{"formula": "Sr-Ag-Ga compound Sr2Ag3Ga2", "sg": "Cmcm", "xc": "DFT (r2SCAN)", "energy above hull [meV/atom]": 77, "cohesive energy [eV/atom]": 2.87, "states at Fermi level [per eV per atom]": 0.41, "unenhanced Sommerfeld coefficient [mJ/(mol K²)]": 6.72, "density [g/cm³]": 6.27}
{"formula": "MgIn5Sn4", "sg": "P4/mmm", "xc": "DFT (r2SCAN)", "energy above hull [meV/atom]": 124, "cohesive energy [eV/atom]": 2.59, "states at Fermi level [per eV per atom]": 0.48, "unenhanced Sommerfeld coefficient [mJ/(mol K²)]": 11.3, "density [g/cm³]": 6.79, "formation energy with spin-orbit coupling [eV/atom]": 0.085}